Computed values

Compound & Symmetry & Method & Result \\
\hline
AlZnCu & P2$_{1}$/m, no. 11 & r2SCAN meta-GGA & ħω_p (intraband, unscreened) 4.92 eV; minimum unscreened ħω_p over polarizations 3.46 eV; lowest plasmon energy ħω_pl 14.44 eV; plasmonic quality factor −ε$_{1}$/ε$_{2}$ at 633 nm 0.20; solar absorptivity of the opaque material 28 %; luminous transmittance of a 10 nm thick film 9 % \\
In$_{3}$ZnMg$_{4}$Ba$_{2}$ & P$\bar{4}$m2, no. 115 & r2SCAN meta-GGA & ħω_p (intraband, unscreened) 4.12 eV; minimum unscreened ħω_p over polarizations 3.62 eV; lowest plasmon energy ħω_pl 10.06 eV; plasmonic quality factor −ε$_{1}$/ε$_{2}$ at 633 nm 0.13; solar absorptivity of the opaque material 38 %; luminous transmittance of a 10 nm thick film 35 % \\
CoFe$_{2}$ & Cmmm, no. 65 & r2SCAN meta-GGA & ħω_p (intraband, unscreened) 6.60 eV; minimum unscreened ħω_p over polarizations 6.51 eV; lowest plasmon energy ħω_pl 7.01 eV; plasmonic quality factor −ε$_{1}$/ε$_{2}$ at 633 nm 0.15; solar absorptivity of the opaque material 36 %; luminous transmittance of a 10 nm thick film 24 % \\
Nb3VMn4 & P4/mmm & r2SCAN meta-GGA & ħω_p (intraband, unscreened) 4.06 eV; minimum unscreened ħω_p over polarizations 3.12 eV; lowest plasmon energy ħω_pl 11.74 eV; solar absorptivity of the opaque material 40 %; luminous transmittance of a 10 nm thick film 14 %; spectral width of the hyperbolic regime 0.00 eV \\
Zn$_{6}$CuNi$_{2}$ & P$\bar{3}$m1, no. 164 & r2SCAN meta-GGA & ħω_p (intraband, unscreened) 7.44 eV; minimum unscreened ħω_p over polarizations 7.25 eV; lowest plasmon energy ħω_pl 13.22 eV; plasmonic quality factor −ε$_{1}$/ε$_{2}$ at 633 nm 0.33; solar absorptivity of the opaque material 31 %; luminous transmittance of a 10 nm thick film 36 % \\
BaNdCo2O5 & P4/mmm & r²SCAN+U & ħω_p (intraband, unscreened) 2.50 eV; minimum unscreened ħω_p over polarizations 0.11 eV; lowest plasmon energy ħω_pl 1.40 eV; above-plasmon transparency window width 0.00 eV; solar absorptivity of the opaque material 76 %; luminous transmittance of a 10 nm thick film 85 % \\
Ag$_{2}$BaSb$_{2}$ & P4/nmm, no. 129 & r²SCAN+rVV10 & ħω_p (intraband, unscreened) 4.20 eV; minimum unscreened ħω_p over polarizations 2.05 eV; lowest plasmon energy ħω_pl 1.69 eV; above-plasmon transparency window width 0.00 eV; solar absorptivity of the opaque material 51 %; luminous transmittance of a 10 nm thick film 33 % \\
BiInNi$_{6}$ & P4/mmm, no. 123 & r2SCAN meta-GGA & ħω_p (intraband, unscreened) 2.16 eV; minimum unscreened ħω_p over polarizations 2.06 eV; lowest plasmon energy ħω_pl 15.80 eV; plasmonic quality factor −ε$_{1}$/ε$_{2}$ at 633 nm 0.70; solar absorptivity of the opaque material 35 %; luminous transmittance of a 10 nm thick film 27 % \\
Al$_{3}$Cu$_{2}$MnTi$_{3}$ & P$\bar{6}$2m, no. 189 & r2SCAN meta-GGA & ħω_p (intraband, unscreened) 2.96 eV; minimum unscreened ħω_p over polarizations 2.52 eV; lowest plasmon energy ħω_pl 16.09 eV; plasmonic quality factor −ε$_{1}$/ε$_{2}$ at 633 nm 0.10; solar absorptivity of the opaque material 43 %; luminous transmittance of a 10 nm thick film 19 % \\
RhRe$_{4}$Ti$_{5}$ & P4/mmm, no. 123 & r2SCAN meta-GGA & ħω_p (intraband, unscreened) 5.24 eV; minimum unscreened ħω_p over polarizations 3.93 eV; lowest plasmon energy ħω_pl 12.82 eV; solar absorptivity of the opaque material 39 %; luminous transmittance of a 10 nm thick film 21 %; spectral width of the hyperbolic regime 0.00 eV \\
ZrRh3In2 & Cmmm & r2SCAN meta-GGA & ħω_p (intraband, unscreened) 3.34 eV; minimum unscreened ħω_p over polarizations 1.57 eV; lowest plasmon energy ħω_pl 12.82 eV; solar absorptivity of the opaque material 49 %; luminous transmittance of a 10 nm thick film 27 %; spectral width of the hyperbolic regime 0.00 eV \\
InZn$_{2}$Ag$_{7}$Sb$_{2}$ & Cmmm, no. 65 & r2SCAN meta-GGA & ħω_p (intraband, unscreened) 5.10 eV; minimum unscreened ħω_p over polarizations 4.42 eV; lowest plasmon energy ħω_pl 10.46 eV; plasmonic quality factor −ε$_{1}$/ε$_{2}$ at 633 nm 0.45; solar absorptivity of the opaque material 29 %; luminous transmittance of a 10 nm thick film 20 % \\
Zn$_{3}$Cu$_{4}$Ir & Immm, no. 71 & r2SCAN meta-GGA & ħω_p (intraband, unscreened) 5.73 eV; minimum unscreened ħω_p over polarizations 5.24 eV; lowest plasmon energy ħω_pl 14.39 eV; plasmonic quality factor −ε$_{1}$/ε$_{2}$ at 633 nm 0.41; solar absorptivity of the opaque material 33 %; luminous transmittance of a 10 nm thick film 26 % \\
Pd$_{3}$CoLa$_{2}$Ge$_{4}$ & P4mm, no. 99 & r2SCAN meta-GGA & ħω_p (intraband, unscreened) 3.90 eV; minimum unscreened ħω_p over polarizations 2.27 eV; lowest plasmon energy ħω_pl 14.36 eV; plasmonic quality factor −ε$_{1}$/ε$_{2}$ at 633 nm 0.09; solar absorptivity of the opaque material 43 %; luminous transmittance of a 10 nm thick film 37 % \\
InMnMoC & P$\bar{3}$m1, no. 164 & r2SCAN meta-GGA & ħω_p (intraband, unscreened) 3.63 eV; minimum unscreened ħω_p over polarizations 1.71 eV; lowest plasmon energy ħω_pl 15.42 eV; solar absorptivity of the opaque material 47 %; luminous transmittance of a 10 nm thick film 21 %; spectral width of the hyperbolic regime 0.00 eV \\
Ga$_{3}$Cu$_{2}$Sr$_{2}$ & C2/m, no. 12 & r2SCAN meta-GGA & ħω_p (intraband, unscreened) 3.96 eV; minimum unscreened ħω_p over polarizations 1.98 eV; lowest plasmon energy ħω_pl 11.61 eV; plasmonic quality factor −ε$_{1}$/ε$_{2}$ at 633 nm 0.46; solar absorptivity of the opaque material 41 %; luminous transmittance of a 10 nm thick film 39 % \\